## YbZnIn (P63/mmc)
r2SCAN meta-GGA results
product of resistivity and electron mean free path along the least favourable axis: 15.9 ×10⁻¹⁶ Ω m²

## Ga2Ag2Sr (I4/mmm)
r2SCAN meta-GGA results
product of resistivity and electron mean free path along the least favourable axis: 15.5 ×10⁻¹⁶ Ω m²

## SmIrIn (P-62m)
r2SCAN meta-GGA results
product of resistivity and electron mean free path along the least favourable axis: 27.3 ×10⁻¹⁶ Ω m²

## Ni2AgSi4 (R-3m)
r2SCAN meta-GGA results
product of resistivity and electron mean free path along the least favourable axis: 37.4 ×10⁻¹⁶ Ω m²

## NiPtAu (I4mm)
r2SCAN meta-GGA results
product of resistivity and electron mean free path along the least favourable axis: 20.4 ×10⁻¹⁶ Ω m²

## Mg3Ag2Zn2P4 (P-3m1)
r2SCAN meta-GGA results
product of resistivity and electron mean free path along the least favourable axis: 302 ×10⁻¹⁶ Ω m²

## RhMnTa2 (P4/mmm)
r2SCAN meta-GGA results
product of resistivity and electron mean free path along the least favourable axis: 15.8 ×10⁻¹⁶ Ω m²
transport spin polarization P_t: 51 %

## MnCu2Ge (P4/mmm)
r2SCAN meta-GGA results
product of resistivity and electron mean free path along the least favourable axis: 18.0 ×10⁻¹⁶ Ω m²

## La2SbP (R-3m)
r²SCAN+rVV10 results
product of resistivity and electron mean free path along the least favourable axis: 203 ×10⁻¹⁶ Ω m²

## Al3Au7Ca2 (P2/m)
r2SCAN meta-GGA results
product of resistivity and electron mean free path along the least favourable axis: 17.2 ×10⁻¹⁶ Ω m²

## CoPt5Cu4 (P4/mmm)
r2SCAN meta-GGA results
product of resistivity and electron mean free path along the least favourable axis: 15.7 ×10⁻¹⁶ Ω m²
transport spin polarization P_t: 24 %

## Ga3Pd4La2Ca (P-4m2)
r2SCAN meta-GGA results
product of resistivity and electron mean free path along the least favourable axis: 41.0 ×10⁻¹⁶ Ω m²